Calculated properties

ZnO (R3m), neutral Li interstitial, under +1% of biaxial strain in the (111) plane, 32-atom cell, O-rich by SevenNet-0 (machine-learned potential) => formation energy E_f -0.45 eV